Calculations on PbC3 (space group P-4m2) with GGA-PBE yield a conventional cell volume (4 atoms) of 49.17 Å³.
With GGA-PBE, we obtain for Sn2GeSi5C4 (space group Pm, No. 6) a volume of the conventional unit cell of 182.6 Å³ and a number of atoms in the cell of 12.
With GGA-PBEsol, we obtain for Ir6Zn3ZrAl2 (space group Immm) a unit cell volume (24 atoms) of 336.5 Å³.
Calculations on Cs2Pb2Cl3Br3 (space group Pmmm, No. 47) with GGA-PBEsol yield a unit cell volume of 379.1 Å³, a number of atoms in the cell of 10 and a volume per atom of 37.91 Å³.
With r2SCAN+rVV10, we obtain for Sr4BiS2 (strontium bismuth sulfide) (space group Cmcm, No. 63) a volume of the conventional unit cell (Z = 4) of 920.1 Å³ and a volume per atom of 32.86 Å³.
Calculations on IrO2 (space group Pa-3) with r²SCAN yield a conventional cell volume (12 atoms) of 116.3 Å³.
With EAM (force field), we obtain for Ag (metallic silver) (space group R-3m, No. 166) a conventional cell volume (hexagonal axes, 9 atoms) of 154.6 Å³.
Calculations on AgLiAl2Se4 (silver lithium aluminum selenide) (space group I-4, No. 82) with PBE0+SOC yield a unit cell volume (16 atoms) of 383.3 Å³.
Calculations on Ni3Cu2 intermetallic (space group C2/m, No. 12) with GGA-PBEsol yield a unit cell volume of 428.8 Å³ and a number of formula units Z of 8.
With PBE+rVV10L, we obtain for CdZrO2Br2 (space group P4mm, No. 99) a volume of the conventional unit cell (6 atoms) of 117.7 Å³.
Calculations on Sc3Ni2Zn intermetallic (space group P4/mmm, No. 123) with r2SCAN-L yield a conventional cell volume of 99.45 Å³, a number of formula units Z of 1 and a volume per atom of 16.57 Å³.
Calculations on In8P4As3Sb (space group P3m1) with HISS+SOC yield a unit cell volume of 435.0 Å³ and a number of formula units Z of 1.